crystal; symmetry; theory; position of the reflectivity dip [nm]; reflectivity at the bottom of the spectral dip [%]
rhombohedral Sc8PTe4S3; No. 166; r2SCAN; 450; 25